DFT results

| Crystal | Space group | System | Theory | Remark | Result | experiment |
|---|---|---|---|---|---|---|
| Co3(PO4)2·H2O | P21/c | - | r²SCAN+U | - | bulk modulus 73 GPa | - |
| Al4AsP2Sb | Pmm2 | - | PET-OMAD-S+D3(BJ) (machine-learned potential) | - | shear modulus (Hill average) 34.30 GPa; Young's modulus (Hill average) 89.06 GPa; Poisson's ratio (Hill average) 0.298; Vickers hardness (empirical estimate) 5.179 GPa; longitudinal speed of sound in a polycrystal 5.918 km/s; transverse speed of sound in a polycrystal 3.172 km/s | - |
| NiO6SSr | P312 | -0.5% biaxial strain in the (0001) plane | PBEsol+DMFT | - | largest lasting moment of a d shell in the paramagnet 0.049 μB; largest instantaneous moment of a d shell 1.170 μB | - |
| Ag5SnSr6 | Cmmm | - | r2SCAN meta-GGA | - | field gradient Vzz (Sn) -6.38 ×10²¹ V/m²; field gradient's asymmetry (Sn) 0.59 | - |
| C10H13CuN3O7 | P-1 | - | r²SCAN+rVV10 | - | distance to the next valence band of its spin 0.00 eV; distance to the valence top of the other spin 0.12 eV | - |
| Lu2Hf2O7 | C2/m | interstitial Al | r²SCAN, against HSE06's band edges | - | defect's donor level, below the conduction-band bottom 0.74 eV; defect's acceptor level, above the valence-band top 5.03 eV; defect's deepest level, from the nearer band edge 1.72 eV | - |
| GaSe/PdS2 vdW heterojunction | - | - | HSE06 with r²SCAN's spin-orbit shift | - | calculated lower sheet's gap 2.21 eV; calculated upper sheet's gap 2.98 eV | - |
| Hf3N2O3 | Cmcm | N vacancy defect, in the growth that favours it most | r²SCAN with HSE06 band edges | further charges may be stable | formation energy with Fermi level at valence band top (charge +3) -3.96 eV; formation energy with Fermi level at valence band top (charge +2) -2.44 eV; formation energy with Fermi level at valence band top (charge +1) -0.41 eV; formation energy with Fermi level at valence band top (charge 0) 3.48 eV; formation energy with Fermi level at valence band top (charge -1) 7.44 eV; formation energy with Fermi level at valence band top (charge -2) 11.71 eV | - |
| AlInO3 | Pnma | at 300 K | r2SCAN meta-GGA | - | lattice thermal conductivity 6.9 W/(m K); isotopically pure lattice thermal conductivity 7.0 W/(m K); lattice thermal conductivity in 100 nm grains 4.5 W/(m K); lattice thermal diffusivity 2.3 mm²/s; isochoric heat capacity 3.07 MJ/(m³ K); heat capacity weighted anharmonic linewidth percent of frequency 2.0 | - |
| BaSe3W | Pm-3m | - | DFT (PBEsol) | - | Poisson's ratio (Hill average) 0.348; longitudinal speed of sound in a polycrystal 4.087 km/s; transverse speed of sound in a polycrystal 1.976 km/s; elastic Debye temperature 227.0 K | - |
| spinel CdSc2Se4 | - | (100)-oriented surface, top layer a half-occupied layer of Cd, then 2 Se, from the bulk band edges | r²SCAN+rVV10 | - | surface ionization energy 5.88 eV | - |
| Cu3Ti8Zn | P4/mmm | - | r2SCAN meta-GGA | - | absorption of a small sphere in water (400 to 700 nm) 15 μm²/μm³; absorption of a small sphere in water (700 to 1350 nm) 4.0 μm²/μm³ | - |
| Au2Bi2CaEu | P3m1 | - | r²SCAN+rVV10 | - | states at the Fermi level per eV per atom of its element (Ca 3d) 0.032; states at the Fermi level per eV per atom of its element (Eu 5d) 0.055; states at the Fermi level per eV per atom of its element (Eu 4f) 0.076; states at the Fermi level per eV per atom of its element (Au 5d) 0.014; states at the Fermi level per eV per atom of its element (Bi 6s) 0.008; states at the Fermi level per eV per atom of its element (Bi 6p) 0.066 | - |
| beta-N4Si3 | - | -2.25% uniaxial strain along [11-20] | DFT (PBEsol) | - | calculated smallest direct gap 4.332 eV | unstrained N4Si3 (γ, spinel, Fd-3m): band gap 5.05 eV (direct) |
| P5Pr | P21/m | at 600 K | r2SCAN meta-GGA | - | frequency below which heat is carried in 100 nm grains (50%) 67 cm-1; frequency below which heat is carried in 100 nm grains (90%) 160 cm-1 | - |
| InPd2Sr2 | Fdd2 | - | r2SCAN meta-GGA | - | mean Bader charge (Sr) 1.32 e; mean Bader charge (Pd) -1.14 e; mean Bader charge (In) -0.36 e | - |
| BBaBiS4 | P21/m | - | r2SCAN meta-GGA | - | energy above hull 45 meV/atom; cohesive energy 4.25 eV/atom; density 4.95 g/cm³; formation energy with spin-orbit coupling -1.016 eV/atom | - |
| ordered AlP0.25As0.75 | P3m1 | (11-20)-oriented surface, 6.0 Å film | HSE06 hybrid DFT | - | surface electron affinity 4.25 eV | - |
| Ga8Ni3Zr3 | C2/m | - | r2SCAN meta-GGA | - | energy of formation -0.50 eV per atom | - |
| HfIr | P4/mmm | on the lattice of NbIr | HSE12s | without LO-TO splitting | top optical phonon 166 cm⁻¹ | - |
| GeInSr | P63/mmc | - | r2SCAN meta-GGA | - | plasma frequency 2.13 eV; rms Fermi velocity 4.28 ×10⁵ m/s; resistivity times mean free path 51.6 ×10⁻¹⁶ Ω m²; lowest plasma frequency 1.73 eV; highest plasma frequency 2.77 eV; resistivity times mean free path along best axis 31.8 ×10⁻¹⁶ Ω m² | - |
| GaPd2SrZn | I-4m2 | - | r2SCAN meta-GGA | - | interband ε2 (0.5 eV) 33; interband ε2 (0.75 eV) 62; interband ε2 (1 eV) 27; interband ε2 (1.25 eV) 27; interband ε2 (1.5 eV) 20; interband ε2 (2 eV) 9.5 | - |
| Ba3Cr2O8 | Cc | - | r²SCAN+U | - | nearest neighbours (Cr–O) 1.68 Å; nearest neighbours (Ba–O) 2.63 Å | - |
| SrGa2Si2O8 | P21/c | Li on Sr's site, in the growth that favours it most | r²SCAN with HSE06 band edges | further charges may be stable | formation energy with Fermi level in mid gap 1.39 eV | - |
| RhSnTi | Cm | - | r2SCAN meta-GGA | - | largest Pockels coefficient 2.60 pm/V; largest n3r 316 pm/V; largest n3r over the permittivity along the field 8.41 pm/V | - |
| LiMo2O4 | C2/c | - | r²SCAN+U | - | hole mass (at 13° from the normal to the bc plane) 2.4 m_e; hole mass (at 13° from c) 3.5 m_e; hole mass (along b) 42 m_e | - |
| CuSiBiS | R3m | - | TASK | - | calculated band gap 0.73 eV | - |
| Zr3Ir2Cu | Cmmm | -4.5% uniaxial strain along [001], other dimensions held | DFT (PBEsol) | - | density of states within about 0.2 eV of the Fermi level 0.680 states/eV per atom; uniaxial stress, positive in tension -10.52 GPa | - |
| CaTiO3 | Cmcm | holes | HSE06+SOC | - | Seebeck coefficient at 300 K (doping 1e+18 per cm³) 631 μV/K; Seebeck coefficient at 300 K (doping 1e+19 per cm³) 433 μV/K; Seebeck coefficient at 300 K (doping 1e+20 per cm³) 238 μV/K; Seebeck coefficient at 300 K (doping 1e+21 per cm³) 80 μV/K | - |
| Al4Ge2RhY2 | I4/mmm | - | r2SCAN meta-GGA | - | plasma frequency 3.12 eV; rms Fermi velocity 5.77 ×10⁵ m/s; resistivity times mean free path 30.4 ×10⁻¹⁶ Ω m²; lowest plasma frequency 2.01 eV; highest plasma frequency 3.54 eV; resistivity times mean free path along best axis 23.5 ×10⁻¹⁶ Ω m² | - |
| TaZn3 | Pm-3m | - | derived from the RPA on formation and cohesion (on r²SCAN's orbitals) | - | formation energy of a compound per Zn atom by the RPA -0.11 eV | - |
| Co6IrPt | P-6m2 | - | HSE06 hybrid DFT | - | net moment 1.69 μB per atom | - |